Simulation summary

## AlTi5Rh2Cu4 (space group #107)
r2SCAN results
average DOS within approximately ±0.4 eV of the Fermi level: 0.702 states/eV per atom
spin polarization near the Fermi level: 11.99 %
highest spin moment of any atom: 0.835 μB

## ordered Ca2AgIn0.5Ga0.5 (space group #166)
optB88-vdW results
average DOS within approximately ±0.4 eV of the Fermi level: 0.648 states/eV per atom

## NbTa4Ti2 (space group #2)
PBEsol results
average DOS within approximately ±0.4 eV of the Fermi level: 1.434 states/eV per atom

## Nb2V3Tl (space group Amm2)
HSE06 results
average DOS within approximately ±0.4 eV of the Fermi level: 0.538 states/eV per atom
formation energy referenced to the Cmmm phases of V5Tl and Nb5Tl: 43.48 meV atom⁻¹

## NiCo6Fe2Y3 (space group #12), neutral V_Fe, supercell size: 36 atoms
r2SCAN+rVV10 results
average DOS within approximately ±0.4 eV of the Fermi level: 0.802 states/eV per atom
spin polarization near the Fermi level: -49.86 %
M_tot per cell: 36.69 μB
highest spin moment of any atom: 2.897 μB

## CrTiSb (space group #62), at the lattice parameters of ZrCrSb
PBEsol results
average DOS within approximately ±0.4 eV of the Fermi level: 0.916 states/eV per atom
highest spin moment of any atom: 2.549 μB

## SnPb2SrO (space group #123)
optPBE-vdW results
average DOS within approximately ±0.4 eV of the Fermi level: 0.285 states/eV per atom
G_VRH: 25.73 GPa
Young's modulus E in the Hill approximation: 65.77 GPa
ν (Hill average): 0.278
longitudinal sound velocity vl (polycrystalline): 3.248 km/s
speed of sound (shear waves, polycrystal): 1.801 km/s

## PuSi3 (space group #123)
r2SCAN results
average DOS within approximately ±0.4 eV of the Fermi level: 0.681 states/eV per atom
G_VRH: 83.05 GPa
Young's modulus E in the Hill approximation: 195.4 GPa
c11: 210.9 GPa
c12: 47.38 GPa
c13: 46.12 GPa

## Nb6CP2 (space group #12), neutral V_Nb (15-fold site), supercell size: 27 atoms
HSE06 results
average DOS within approximately ±0.4 eV of the Fermi level: 0.336 states/eV per atom

## InNi2Y (space group #51)
MS-PBEl results
average DOS within approximately ±0.4 eV of the Fermi level: 0.666 states/eV per atom

## In2AgNb (space group #123)
PBEsol results
average DOS within approximately ±0.4 eV of the Fermi level: 0.400 states/eV per atom

## C10H6Cl2AuI4N2 (space group P-1), -3% biaxial strain in the (001) plane
HSE06+D3(BJ) results
average DOS within approximately ±0.4 eV of the Fermi level: 0.112 states/eV per atom
energy relative to the unstrained structure: 1.535 meV atom⁻¹
avg. in-plane stress (+ = tension): -0.486 GPa

## Ni2TaTiSi2 (space group #38), neutral V_Si (10-fold site), supercell size: 24 atoms
PBEsol results
average DOS within approximately ±0.4 eV of the Fermi level: 0.668 states/eV per atom

## ordered Zr0.5Ti0.5N (space group #5), -4.5% equibiaxial strain in (010)
HSE06 results
average DOS within approximately ±0.4 eV of the Fermi level: 0.288 states/eV per atom

## ordered NbAs0.5P0.5 (space group #8)
PBEsol+SOC results
average DOS within approximately ±0.4 eV of the Fermi level: 0.289 states/eV per atom

## W2BaO4 (space group #141)
BLYP results
average DOS within approximately ±0.4 eV of the Fermi level: 0.756 states/eV per atom

## VTiZr2As2 (space group #71)
LDA results
average DOS within approximately ±0.4 eV of the Fermi level: 0.567 states/eV per atom

## TaHfGe (space group #139), Zr_Hf, 10% Zr-doped
optB88-vdW results
average DOS within approximately ±0.4 eV of the Fermi level: 0.487 states/eV per atom

## Pt3Ru3MoTa (space group #187), Ni_Ru, site fraction 1/9
HSE06 results
average DOS within approximately ±0.4 eV of the Fermi level: 0.467 states/eV per atom

## V6SiC3 (space group P21/m)
HSE06 results
average DOS within approximately ±0.4 eV of the Fermi level: 0.390 states/eV per atom

## Pb2ZnPt3 (space group #63)
PBEsol results
average DOS within approximately ±0.4 eV of the Fermi level: 0.375 states/eV per atom
G_VRH: 30.54 GPa
Young's modulus E in the Hill approximation: 84.50 GPa
highest Gamma-point phonon wavenumber of the calculated cell: 224.6 cm⁻¹
ν (Hill average): 0.383
longitudinal sound velocity vl (polycrystalline): 3.281 km/s

## Zn2NbMg (space group #123)
PBEsol results
average DOS within approximately ±0.4 eV of the Fermi level: 0.350 states/eV per atom

## TaVMn4Ga2 (space group I4/mmm)
LDA results
remark: doubtful: the result may owe much to the strain of another method's geometry
average DOS within approximately ±0.4 eV of the Fermi level: 0.820 states/eV per atom
spin polarization near the Fermi level: -52.38 %
highest spin moment of any atom: 1.469 μB

## Ta2Se (space group #129), Lu_Ta (14-fold site), site fraction 1/16
r2SCAN+D3(BJ) results
average DOS within approximately ±0.4 eV of the Fermi level: 0.492 states/eV per atom